When orthorhombic In2ZnLa (space group Cmcm, orthorhombic) is calculated with r²SCAN, the magnitude of C_Q(Zn) is 3.28 MHz, the highest Zn NQR frequency is 0.889 MHz, the EFG V_zz (In) is 5.89 ×10²¹ V/m², the η of the EFG at In is 0.28, the magnitude of C_Q(In) is 110 MHz and the highest In NQR frequency is 18.2 MHz.
When Ca2BiInO6 (space group R-3) is calculated with r²SCAN, the magnitude of C_Q(Bi) is 52.8 MHz, the highest Bi NQR frequency is 8.80 MHz, the EFG V_zz (In) is 4.64 ×10²¹ V/m², the η of the EFG at In is 0.00, the magnitude of C_Q(In) is 86.6 MHz and the highest In NQR frequency is 14.4 MHz.
We ran r2SCAN+U+rVV10 on monoclinic Fe2NiCsCl8 (space group C2/m, monoclinic) and found that its magnitude of C_Q(Ni) is 6.19 MHz, its highest Ni NQR frequency is 3.12 MHz, its EFG V_zz (Fe) is 10.6 ×10²¹ V/m² and its η of the EFG at Fe is 0.39.
We ran r²SCAN on tetragonal PdBaGeSi2 (space group I4mm, tetragonal) and found that its magnitude of C_Q(Ge) is 21.1 MHz, its highest Ge NQR frequency is 3.51 MHz, its EFG V_zz (Si) is 4.48 ×10²¹ V/m² and its η of the EFG at Si is 0.45.
We ran r²SCAN on tetragonal RuLa2CaSr (space group P4/mmm, tetragonal) and found that its magnitude of C_Q(Ca) is 5.51 MHz, its highest Ca NQR frequency is 1.18 MHz, its EFG V_zz (La) is 8.93 ×10²¹ V/m², its η of the EFG at La is 0.59, its magnitude of C_Q(La) is 44.5 MHz and its highest La NQR frequency is 9.17 MHz.
We ran r2SCAN+U on Li2NiMnTi2O8 (space group C2/m) and found that its magnitude of C_Q(Ni) is 2.10 MHz, its highest Ni NQR frequency is 1.07 MHz, its EFG V_zz (Mn) is 3.28 ×10²¹ V/m², its η of the EFG at Mn is 0.19, its magnitude of C_Q(Mn) is 26.2 MHz and its highest Mn NQR frequency is 7.79 MHz.
When tetragonal MoLa2O6 (space group I41/acd, tetragonal) is calculated with r²SCAN, the magnitude of C_Q(Mo) is 5.47 MHz and the highest Mo NQR frequency is 1.64 MHz.
We ran r2SCAN+rVV10 on Sr3La3ScSe8 (space group R-3m) and found that its magnitude of C_Q(La) is 17.2 MHz, its highest La NQR frequency is 3.64 MHz, its EFG V_zz (Sc) is -0.40 ×10²¹ V/m², its η of the EFG at Sc is 0.00, its magnitude of C_Q(Sc) is 2.11 MHz and its highest Sc NQR frequency is 0.452 MHz.